- Fe2TlSe2 (I4/mmm): PET-OMat-S (machine-learned potential) cell volume (10 atoms) 209.4 Å³, volume per atom 20.94 Å³
- Na₄Al₃Ge₃O₁₂Cl sodalite: DFT-r2SCAN cell volume (46 atoms) 736.5 Å³
- MnSi₂ (P4/mmm): TM cell volume (Z = 1) 38.75 Å³
- Ni4Pt3 (Immm): DFT-r2SCAN cell volume (Z = 2) 178.9 Å³
- V₂Mo₃ (R3̄m): DFT-r2SCAN cell volume (hexagonal axes) 219.1 Å³, number of atoms in the cell 15
- Hg₂PBr (P3m1): PET-OMAD-S (machine-learned potential) cell volume (4 atoms) 100.8 Å³
- Fe₇Ir (I4/mmm): DFT-r2SCAN cell volume 195.9 Å³, number of formula units Z 2, volume per atom 12.24 Å³
- Zn₄STe₃ (P3m1): Stillinger-Weber (force field) cell volume 209.0 Å³, number of formula units Z 1
- YGa₂ (P6/mmm): PET-OMat-S (machine-learned potential) cell volume 63.40 Å³, number of formula units Z 1
- KNa₂PbF₈ (P2/m): DFT-r2SCAN cell volume 193.8 Å³, number of atoms in the cell 12
- Sn₂GePb₅ (Cmm2): HSEsol+SOC cell volume 579.4 Å³, number of formula units Z 2, volume per atom 36.21 Å³
- Sr₃SnI₈ (R3̄m): r2SCAN+rVV10 cell volume (hexagonal axes) 1588 Å³, number of formula units Z 3
- NbZrCGe (P6̄m2): r2SCAN+SOC cell volume 122.9 Å³, number of atoms in the cell 8
- Ag₂WO₄ (Fd3̄m): DFT-PBEsol cell volume (Z = 8) 796.3 Å³
- Eu₂Rh₂Al₈Si₃Ge (I4mm): MACE-MPA-0 (machine-learned potential) cell volume 583.1 Å³, number of atoms in the cell 32, volume per atom 18.22 Å³
- TiRuRhMg (F4̄3m): PET-MAD-S 1.6 (machine-learned potential) cell volume (16 atoms) 231.9 Å³, volume per atom 14.49 Å³